First-principles data

1. Ti₂S (P6₃/mmc, hexagonal): PET-MAD-S 1.6 (machine-learned potential) volume of the conventional unit cell (6 atoms) 96.32 Å³, volume per atom 16.05 Å³
2. TlCaCl3 (Pm-3m): r2SCAN volume of the conventional unit cell 152.2 Å³, number of atoms in the cell 5
3. CsAgF₅ (Cmmm, orthorhombic): r2SCAN volume of the conventional unit cell (14 atoms) 251.4 Å³
4. CaAuBi₂ (P4/nmm, tetragonal): r2SCAN volume of the conventional unit cell (Z = 2) 215.0 Å³, volume per atom 26.88 Å³
5. Lu₈O₁₁ (Cc, monoclinic): PBEsol volume of the conventional unit cell 1100 Å³, number of atoms in the cell 76, volume per atom 14.47 Å³
6. Ni2B (I4/mcm): PBEsol volume of the conventional unit cell 101.9 Å³, number of formula units Z 4
7. TiWAu (P4/nmm, tetragonal): r2SCAN volume of the conventional unit cell (6 atoms) 97.74 Å³
8. Sr3Au2Zn2As4 (P-3m1): PET-MAD-S 1.6 (machine-learned potential) volume of the conventional unit cell 263.8 Å³, number of formula units Z 1